Calculated properties

* Mg4GaPb5 (P4/mmm): SevenNet-0 (machine-learned potential) unit cell volume (Z = 1) 265.1 Å³
* Sr5V3O13 (P-6, No. 174): r²SCAN unit-cell volume (Z = 2) 653.9 Å³